DFT results

## Pb$_{3}$Te$_{2}$At$_{2}$ [C2/m, No. 12]
r2SCAN+rVV10 shifted to the HSE06 gap results
theoretical energy difference ΔE (absorption onset minus band gap): 0.23 eV
direct-transition absorption onset at α = 10 × 10⁴ cm⁻¹: 2.09 eV
direct absorption coefficient at 589 nm: 11 per μm
theoretical maximum power conversion efficiency of a 0.5 μm thick solar cell from direct absorption: 24.7 %

## CoTaTe$_{2}$ [P3m1, No. 156]
r2SCAN+rVV10 results
ΔE$_{f}$: -0.39 eV atom⁻¹

## TaNbMo2 [Cmm2], (010) surface, 4.6 Å film
GGA-PBEsol results
electron work function: 4.61 eV

## La2NHTe [I-4m2], at 600 K
r2SCAN meta-GGA results
median v$_{g}$ (heat carriers, lowest-κ direction): 1.5 km s⁻¹
median lifetime of heat-carrying phonons along the direction of lowest thermal conductivity: 7.3 ps

## Y$_{2}$GaAlC [P4/mmm, No. 123]
r2SCAN meta-GGA results
V$_{zz}$(Y): -15.2 ×10²¹ V/m²
quadrupole asymmetry parameter for yttrium: 0.11
V$_{zz}$(Al): -6.18 ×10²¹ V/m²
quadrupole asymmetry parameter for aluminum: 0.00
Al quadrupolar coupling constant C$_{Q}$ (absolute value): 21.9 MHz
highest-frequency Al NQR line: 6.57 MHz

## Ba2Ag4Bi3Sb [P-4m2]
r2SCAN+rVV10 results
mean Bader effective charge Q$_{B}$ of Ba: 1.32 e
mean Bader effective charge Q$_{B}$ of Ag: -0.26 e
mean Bader effective charge Q$_{B}$ of Bi: -0.41 e
mean Bader effective charge Q$_{B}$ of Sb: -0.36 e

## C$_{3}$H$_{9}$IN$_{6}$O [P$\bar{1}$, No. 2]
r2SCAN+rVV10 results
density of states effective mass for electrons: 6.6 m₀
CB effective density of states at room temperature: 4.2e+20 cm^-3
CB1–CB2 separation: 0.11 eV
effective mass (holes): 32 m₀
effective hole mass for density of states calculations: 16 m₀
N$_{v}$ at room temperature: 1.6e+21 cm^-3

## CrMnPt14 [P4/mmm]
r2SCAN meta-GGA results
quadrupole asymmetry parameter for chromium: 0.00
V$_{zz}$(Mn): -0.15 ×10²¹ V/m²
quadrupole asymmetry parameter for manganese: 0.00